First-principles data

| crystal | symmetry | functional | result |
|---|---|---|---|
| C$_{10}$H$_{11}$AuIN$_{3}$ | #2 | DFT-HSE06 | calculated lowest direct bandgap 3.30 eV; calculated band gap with SOC 3.12 eV; calculated smallest direct gap including spin–orbit coupling (SOC) 3.12 eV |
| Nb2MoO8 | P1 | GW (G0W0 from r²SCAN) | calculated lowest direct bandgap 4.13 eV; renormalisation factor Z at the valence-band maximum 0.74; quasiparticle residue at the bottom of the conduction band 0.78; calculated band gap with SOC 3.66 eV; calculated smallest direct gap including spin–orbit coupling (SOC) 4.13 eV |
| Sc3AsO6 | P21/c | r²SCAN+rVV10 | calculated lowest direct bandgap 3.21 eV |
| ordered AgInTe$_{1.5}$S$_{0.5}$ | #5 | DFT-HSE06 | calculated lowest direct bandgap 1.06 eV; calculated band gap with SOC 0.91 eV; calculated smallest direct gap including spin–orbit coupling (SOC) 0.91 eV |